Compound & Space group & Case & Functional & Remark & Result \\
\hline
Gd3CuO6 & P-1 & - & r2SCAN & - & bulk over shear modulus 2.33; longitudinal sound speed 5.26 km/s; transverse sound speed 2.74 km/s; mean sound speed 3.07 km/s; Debye temperature 385 K; minimum lattice thermal conductivity 1.1 W/(m K) \\
monoclinic O$_2$P & P2$_1$/c, no. 14 & - & r2SCAN+D3(BJ) & - & mean electron effective mass 1.17 electron masses \\
rhombohedral Fe-Co-Pt compound Fe$_6$CoPt & R-3m, no. 166 & - & r2SCAN + SOC & - & orbital moments (spins along c, Co) 0.069 μB; orbital moments (spins along c, Pt) 0.118 μB; orbital moments (spins along a, Co) 0.070 μB \\
Zr2N2Se & P63/mmc & - & HSE06 & - & volume 15.1 Å³ per atom \\
tetragonal barium tin oxide Ba$_3$Sn$_2$O$_7$ & I4/mmm, no. 139 & lead on the tin site, 1 of 4 replaced & r2SCAN & - & lattice constant a 4.190 Å; lattice constant c 21.62 Å; mean distance from the doped site to its 6 nearest neighbours 2.148 Å; change in volume per atom 2.300 % \\
Ba2CdBr6 & P21/c & - & r2SCAN+rVV10 & - & formation energy -2.04 eV per atom \\
NbW2Mo4 & C2/m & at 8 GPa & SOGGA & - & density of states within about 0.2 eV of the Fermi level 0.477 states/eV per atom \\
rhombohedral As$_3$La$_8$NSe$_4$ & R-3m, no. 166 & - & r2SCAN+rVV10 & - & formation energy -2.01 eV per atom \\
orthorhombic titanium carbide Ti$_3$C & Immm, no. 71 & - & r2SCAN & - & phonon-limited resistivity at 300 K along the best direction in r2SCAN, with any correction for spin-orbit coupling 40.25 μΩ cm \\
Pd5Al & C2/m & - & r2SCAN & - & density of states within about 0.2 eV of the Fermi level 0.733 states/eV per atom \\
monoclinic calcium gadolinium aluminum oxide CaGdAl$_3$O$_7$ & P2$_1$, no. 4 & - & r2SCAN & - & electron density of states mass 8.6 m_e; effective density of conduction states at 300 K 6.3e+20 per cm³; distance to the next conduction band of its spin 0.00 eV; distance to the conduction bottom of the other spin 0.02 eV; hole mass 8.6 m_e; hole density of states mass 7.7 m_e \\
tetragonal V-Pt-Au compound VPt$_6$Au & P4/mmm, no. 123 & - & r2SCAN & metallic, and in good metals electrons carry most of the heat & bulk over shear modulus 3.20; longitudinal sound speed 4.23 km/s; transverse sound speed 1.99 km/s; mean sound speed 2.24 km/s; Debye temperature 269 K; minimum lattice thermal conductivity 0.74 W/(m K) \\
monoclinic nickel iridium sulfide NiIrS$_4$ & P2$_1$/c, no. 14 & - & r2SCAN & - & states at Fermi level with spin-orbit coupling 0.16 per eV per atom; cohesive energy with spin-orbit coupling 4.18 eV/atom \\
orthorhombic cadmium metatantalate & Pnma, no. 62 & (3 0 1) surface plane & r2SCAN & - & surface energy 1.14 J/m² \\
Rb2Sb4S7 & P-1 & - & r2SCAN+rVV10 & - & bulk modulus 18 GPa \\
orthorhombic tantalum nickel selenide Ta$_2$Ni$_3$Se$_8$ & Pbam, no. 55 & - & r2SCAN & - & electron mass (along a) 0.42 m_e; electron mass (along c) 0.71 m_e; electron mass (along b) 1.0 m_e \\